Computed values

At the GGA-PBEsol level, GaN6Sc4Y [Cmmm, orthorhombic] shows a unit-cell volume of 276.5 Å³ and a number of atoms in the cell of 24. At the GGA-PBEsol level, Be2Cd3Se4Te [Imm2, orthorhombic] shows a unit-cell volume (Z = 2) of 476.8 Å³ and a volume per atom of 23.84 Å³.